* SnGa2Te (I-42d): HSE06 with independent particles electronic contribution to the relative permittivity from HSE06 bands at the independent-particle level 12.92, optical absorption coefficient at 248 nm (HSE06 bands) 133.95 per μm